Calculated properties

rVV10 run on hexagonal InSn in No. 187, (11-20) surface plane, 9.7 Å film (remark: doubtful) finished: density of states within about 0.2 eV of the Fermi energy = 0.613 states/eV per atom
r²SCAN run on orthorhombic Rb3PaSe4 in No. 65 finished: r2SCAN band gap without spin-orbit coupling = 1.35 eV